Computed values

* tetragonal Ga₈As₇Sb (space group P4̄m2, No. 115): GGA-PBEsol unit-cell volume 373.4 Å³, number of formula units Z 1
* rhombohedral Ag₂GeTeO₆ (space group R3, No. 146): r²SCAN unit-cell volume (hexagonal axes) 386.2 Å³, number of atoms in the cell 30